Calculated properties

crystal & space group & system & theory & remark & result \\
\hline
tetragonal VCrPd & P4/nmm & - & r2SCAN & - & net magnetization 0.00 Bohr magnetons per atom \\
triclinic Cu$_2$HgBrCl$_2$I & P1 & biaxially strained by -0.8% in the (001) plane & GFN1-xTB (tight binding) & - & lowest q = 0 optical phonon frequency ν$_{opt}$ (minus sign if imaginary) 47.11 cm-1 \\
orthorhombic KTbCdTe$_3$ & Cmcm & - & HSE06 & 4f levels left out & theoretical bandgap 2.12 eV \\
tetragonal NiIr$_3$Zn$_4$ & I4/mmm & - & r2SCAN & - & zz component of the Ni electric-field-gradient tensor in its principal axis system 0.41 ×10²¹ V/m²; Ni quadrupolar asymmetry parameter η$_Q$ 0.00; magnitude of C$_Q$(Ni) 1.60 MHz; highest NQR transition frequency for Ni 0.799 MHz; zz component of the Zn electric-field-gradient tensor in its principal axis system 1.55 ×10²¹ V/m²; Zn quadrupolar asymmetry parameter η$_Q$ 0.89 \\
chalcopyrite MgSiP$_2$ & I$\bar{4}$2d & Si antisite on the Mg site, under the most favorable growth conditions for the defect & r2SCAN with HSE06 band edges & further charges may be stable & defect formation energy ΔH$_D$,q (q = +2, E$_F$ = E$_V$) -1.17 eV; defect formation energy ΔH$_D$,q (q = +1, E$_F$ = E$_V$) 0.10 eV; defect formation energy ΔH$_D$,q (q = 0, E$_F$ = E$_V$) 1.75 eV \\
orthorhombic AsS & Cmc2$_1$ & at a pressure of 4.5 GPa & HSE06+D3(BJ) & doubtful: it includes the strain energy of another functional's geometry & ΔH relative to C2/c 202.6 meV per atom \\
tetragonal La$_6$Sn$_3$O$_2$ & I4/mmm & - & PBEsol + SOC & - & ρ(300 K) 78.0 μΩ·cm \\
tetragonal La$_3$MgN$_3$ & P4/mmm & - & r2SCAN & - & Re(ε) at 633 nm 4.2; imaginary part of the dielectric constant at a wavelength of 633 nm 5.6 \\
cubic Ba$_8$Hf$_7$TiO$_{24}$ & Pm$\bar{3}$m & - & r2SCAN & - & formation energy from the elements -3.62 eV per atom \\
monoclinic K$_2$H$_2$Se & C2/c & - & r2SCAN & has imaginary modes; without LO-TO splitting & highest phonon wavenumber at q = 0 (without LO–TO splitting) 4239 cm-1 \\
monoclinic Y$_2$Rh$_3$Si$_5$ & C2/c & - & r2SCAN & - & 4d orbital population per Y atom (occupied states) 2.2; yttrium 4d band centre (filled states only, Fermi level at zero) -3.04 eV; 4d orbital population per Rh atom (occupied states) 8.4; rhodium 4d band centre (filled states only, Fermi level at zero) -3.62 eV; 3p orbital population per Si atom (occupied states) 2.8; silicon 3p band centre (filled states only, Fermi level at zero) -4.15 eV \\
Pt in place of Co at the interface of CoSi2(111) on Si(111), type A & - & 0.65×10¹⁴ per cm² & r2SCAN & another sort of site lies lower; an idealized interface; this method failed its lab check & electron barrier change due to interface doping, Φ$_{Bn}$(doped) − Φ$_{Bn}$(clean) -0.02 eV \\